Simulation summary

Crystal & Space group & Method & Remark & Result \\
\hline
RbCr$_{2}$F$_{6}$ & F222 & r²SCAN+U & - & unit-cell volume 1266 Å³; number of atoms in the cell 72; volume per atom 17.58 Å³ \\
Ga$_{2}$NP & P3m1 & PBE & - & unit-cell volume (Z = 1) 64.57 Å³; volume per atom 16.14 Å³ \\
Ba$_{6}$Ca$_{2}$Ru$_{3}$TaO$_{18}$ & Cm & r2SCAN & - & cell volume 896.4 Å³; number of atoms in the cell 60; volume per atom 14.94 Å³ \\
K$_{3}$NaMnO$_{3}$I$_{2}$ & C2/m & r²SCAN+rVV10 & - & unit cell volume (Z = 4) 1172 Å³; volume per atom 29.29 Å³ \\
Gd2S3-type scandia & - & r2SCAN & - & volume of the conventional unit cell (20 atoms) 206.4 Å³; volume per atom 10.32 Å³ \\
Ta3VRh2 & Fmm2 & HSE06 & - & unit-cell volume 390.0 Å³; number of formula units Z 4; volume per atom 16.25 Å³ \\
Ni$_{8}$Zn$_{2}$Al$_{3}$Si$_{3}$ & R3 & PBE & - & cell volume V (hexagonal axes) 574.6 Å³; number of atoms in the cell 48 \\
K7Mg7H8F13 & P-4m2 & r2SCAN & - & unit cell volume (35 atoms) 441.3 Å³; volume per atom 12.61 Å³ \\
SnGeTe$_{2}$ & Fd$\bar{3}$m & PET-OMAD-S (machine-learned potential) & - & unit-cell volume 1806 Å³; number of formula units Z 16; volume per atom 28.22 Å³ \\
Nb3CAs & Cmcm & PBEsol & - & volume of the unit cell 290.2 Å³; number of atoms in the cell 20 \\
wurtzite ZnO & P63mc & PBEsol & - & unit cell volume (4 atoms) 47.11 Å³ \\
HfSnO$_{4}$ & I4$_{1}$/a & HSE06+D3 & - & cell volume V 265.0 Å³; number of formula units Z 4 \\
Hf2FeGe2 & C2/m & r2SCAN & - & conventional cell volume (20 atoms) 333.8 Å³ \\
Fe$_{3}$PbSn$_{2}$ & P6/mmm & r2SCAN & not the ground state; doubtful & cell volume (Z = 1) 113.7 Å³ \\
LaRh3Be2 & P6/mmm & r2SCAN & - & volume of the unit cell 88.02 Å³; number of formula units Z 1; volume per atom 14.67 Å³ \\
Ag2CrTe4 & Imma & r²SCAN+rVV10 & - & conventional cell volume (28 atoms) 769.2 Å³; volume per atom 27.47 Å³ \\
CdSnSeTe & P3m1 & rVV10 & - & unit cell volume 270.3 Å³; number of atoms in the cell 8 \\
USbS & I4/mmm & N12 & - & unit cell volume (12 atoms) 266.1 Å³ \\
CaAsS$_{3}$ & R$\bar{3}$ & rev-vdW-DF2 & - & volume of the unit cell (hexagonal axes) 740.0 Å³; number of formula units Z 6 \\
Ta$_{2}$Ru & P4/mmm & MS0 & - & unit cell volume 97.04 Å³; number of atoms in the cell 6 \\
ordered Sr$_{0.8}$Ca$_{0.2}$O & I4/m & PBEsol+D3 & - & cell volume (20 atoms) 317.7 Å³ \\
Li$_{2}$PtH$_{2}$ & I4/mmm & r²SCAN+D4 & - & unit cell volume (Z = 2) 96.70 Å³; volume per atom 9.670 Å³ \\
Mo$_{2}$ZrTi$_{2}$N$_{5}$ & C2/m & r2SCAN & - & cell volume 206.8 Å³; number of formula units Z 2 \\
La$_{4}$Sn$_{2}$Pb & I$\bar{4}$2d & WC & - & volume of the unit cell 922.9 Å³; number of formula units Z 4 \\
CoFe$_{2}$GeTe$_{2}$ & R3m & r2SCAN & - & volume of the conventional unit cell (hexagonal axes) 368.8 Å³; number of atoms in the cell 18 \\
Al$_{5}$P$_{3}$O$_{3}$ & Pmm2 & SOGGA & - & unit-cell volume (11 atoms) 195.2 Å³ \\
Eu$_{3}$(OH)F$_{5}$ & Cm & r2SCAN & - & unit cell volume 300.6 Å³; number of atoms in the cell 20 \\
CaTa2O4 & Pbcn & HSE06 & - & unit-cell volume (28 atoms) 349.7 Å³ \\
Tl$_{2}$Ti$_{2}$O$_{5}$ & C2/m & HSE06 & - & conventional cell volume 295.4 Å³; number of formula units Z 2 \\
Lu$_{2}$Zn$_{2}$Al$_{4}$SiGe & Amm2 & rev-vdW-DF2 & doubtful: the cell isn't fully relaxed & volume of the unit cell 360.3 Å³; number of formula units Z 2; volume per atom 18.02 Å³ \\
CuPt-type InGaAs$_{2}$ & - & optB86b-vdW & - & unit-cell volume (hexagonal axes) 313.3 Å³; number of formula units Z 3 \\
SnPb2STeSe & Cm & SevenNet-l3i5 (machine-learned potential) & - & unit cell volume (24 atoms) 726.1 Å³ \\